Calculated properties

| formula | symmetry | system | method | remark | result |
|---|---|---|---|---|---|
| intermetallic Fe₃Al | Fm3̄m | Ni incorporated on the Al sublattice (NiAl), 1 out of 8 | PBEsol+DMFT | - | highest long-lived on-site d-electron moment in the paramagnetic (PM) phase 2.323 μ_B; largest instantaneous d-shell moment m_inst 2.615 μ_B |
| intermetallic Mn₃Au₁₁ | C2/m | - | PBEsol+DMFT | - | highest long-lived on-site d-electron moment in the paramagnetic (PM) phase 3.898 μ_B; largest instantaneous d-shell moment m_inst 3.982 μ_B |
| potassium iron aluminum hydride (KFeAlH₆) | P312 | - | PBEsol+DMFT | - | highest long-lived on-site d-electron moment in the paramagnetic (PM) phase 0.000 μ_B; largest instantaneous d-shell moment m_inst 1.294 μ_B |
| HfTiGe | P4/nmm | +1% biaxial strain in the (110) plane | PBEsol+DMFT | - | highest long-lived on-site d-electron moment in the paramagnetic (PM) phase 0.291 μ_B; largest instantaneous d-shell moment m_inst 1.657 μ_B; quasiparticle mass enhancement factor m*/mb 1.236 |
| Heusler TiCo2Sn | Fm-3m | - | PBEsol+DMFT | - | highest long-lived on-site d-electron moment in the paramagnetic (PM) phase 0.550 μ_B; largest instantaneous d-shell moment m_inst 1.593 μ_B; quasiparticle mass enhancement factor m*/mb 2.050 |
| Sc2Fe2CoAl | C2/m | -1% biaxial strain in the (100) plane | PBEsol+DMFT | - | highest long-lived on-site d-electron moment in the paramagnetic (PM) phase 1.111 μ_B; largest instantaneous d-shell moment m_inst 2.021 μ_B; quasiparticle mass enhancement factor m*/mb 2.317 |
| niobium aluminum carbide (NbAlC) | P4/nmm | - | PBEsol+DMFT | - | highest long-lived on-site d-electron moment in the paramagnetic (PM) phase 0.076 μ_B; largest instantaneous d-shell moment m_inst 1.671 μ_B; quasiparticle mass enhancement factor m*/mb 1.044 |
| intermetallic CrMoPt₄ | P4/mmm | - | PBEsol+DMFT | - | highest long-lived on-site d-electron moment in the paramagnetic (PM) phase 1.431 μ_B; largest instantaneous d-shell moment m_inst 2.505 μ_B; quasiparticle mass enhancement factor m*/mb 1.746 |
| intermetallic MoPt₄ | I4/m | -1% equibiaxial strain in (001) | PBEsol+DMFT | - | highest long-lived on-site d-electron moment in the paramagnetic (PM) phase 0.118 μ_B; largest instantaneous d-shell moment m_inst 1.798 μ_B; quasiparticle mass enhancement factor m*/mb 1.037 |
| hafnium niobium nitride (HfNbN₂) | Pmma | - | PBEsol+DMFT | - | highest long-lived on-site d-electron moment in the paramagnetic (PM) phase 0.124 μ_B; largest instantaneous d-shell moment m_inst 1.583 μ_B; quasiparticle mass enhancement factor m*/mb 1.084 |
| palladium zinc oxide (PdZnO₂) | R3̄m | - | PBEsol+DMFT | - | highest long-lived on-site d-electron moment in the paramagnetic (PM) phase 0.068 μ_B; largest instantaneous d-shell moment m_inst 0.948 μ_B; quasiparticle mass enhancement factor m*/mb 1.073 |
| cobalt nickel phosphide (CoNiP) | P4/nmm | -1.5% equibiaxial strain in (100) | PBEsol+DMFT | - | highest long-lived on-site d-electron moment in the paramagnetic (PM) phase 0.052 μ_B; largest instantaneous d-shell moment m_inst 1.376 μ_B; quasiparticle mass enhancement factor m*/mb 1.300 |
| rutile NbO2 | P42/mnm | - | PBEsol+DMFT | - | highest long-lived on-site d-electron moment in the paramagnetic (PM) phase 0.142 μ_B; largest instantaneous d-shell moment m_inst 1.439 μ_B; quasiparticle mass enhancement factor m*/mb 1.167 |
| La2Ir3RhGe4 | P-4m2 | at 20 GPa | PBEsol+DMFT | - | highest long-lived on-site d-electron moment in the paramagnetic (PM) phase 0.000 μ_B; largest instantaneous d-shell moment m_inst 1.175 μ_B; quasiparticle mass enhancement factor m*/mb 1.008 |
| HfAl2Mn3 | P4/mmm | +1.8% shear strain between [100] and [001] | PBEsol+DMFT | - | highest long-lived on-site d-electron moment in the paramagnetic (PM) phase 2.821 μ_B; largest instantaneous d-shell moment m_inst 3.135 μ_B |
| scandium manganese iridium germanide (Sc₃Mn₂IrGe₃) | Amm2 | - | PBEsol+DMFT | - | highest long-lived on-site d-electron moment in the paramagnetic (PM) phase 3.079 μ_B; largest instantaneous d-shell moment m_inst 3.341 μ_B |
| Y₃MnAlPS₆ | P1 | mid pair | PBEsol+DMFT | not the ground state | highest long-lived on-site d-electron moment in the paramagnetic (PM) phase 4.095 μ_B; largest instantaneous d-shell moment m_inst 4.204 μ_B |
| Hf2NbSe3Te3 | P3m1 | - | PBEsol+DMFT | - | highest long-lived on-site d-electron moment in the paramagnetic (PM) phase 0.303 μ_B; largest instantaneous d-shell moment m_inst 1.767 μ_B; quasiparticle mass enhancement factor m*/mb 1.151 |
| Hf₃Ir₃Co₃Al₂In | Imm2 | - | PBEsol+DMFT | - | highest long-lived on-site d-electron moment in the paramagnetic (PM) phase 0.749 μ_B; largest instantaneous d-shell moment m_inst 1.527 μ_B; quasiparticle mass enhancement factor m*/mb 2.360 |
| intermetallic MoCo₅Pt₆ | Immm | pressure: 6 GPa | PBEsol+DMFT | - | highest long-lived on-site d-electron moment in the paramagnetic (PM) phase 1.397 μ_B; largest instantaneous d-shell moment m_inst 1.809 μ_B; quasiparticle mass enhancement factor m*/mb 2.457 |
| rutile VO₂ | - | applied [110]–[001] shear of +2.25% | PBEsol+DMFT | - | highest long-lived on-site d-electron moment in the paramagnetic (PM) phase 0.686 μ_B; largest instantaneous d-shell moment m_inst 1.589 μ_B; quasiparticle mass enhancement factor m*/mb 2.034 |
| intermetallic CoCu₃In₂ | Cm | - | PBEsol+DMFT | - | highest long-lived on-site d-electron moment in the paramagnetic (PM) phase 0.703 μ_B; largest instantaneous d-shell moment m_inst 1.492 μ_B; quasiparticle mass enhancement factor m*/mb 1.869 |
| intermetallic Ti₂WAl | P4/mmm | neutral Al vacancy (VAl), calculated in a cell of 32 atoms | PBEsol+DMFT | - | highest long-lived on-site d-electron moment in the paramagnetic (PM) phase 0.094 μ_B; largest instantaneous d-shell moment m_inst 1.617 μ_B |
| Co₄AsP₃S₄ | Cm | - | PBEsol+DMFT | - | highest long-lived on-site d-electron moment in the paramagnetic (PM) phase 0.074 μ_B; largest instantaneous d-shell moment m_inst 1.312 μ_B |